Calculations on Ti$_{3}$PdZn$_{2}$ (space group P4mm) with DFT-r2SCAN yield a volume of the unit cell (6 atoms) of 92.58 Å³.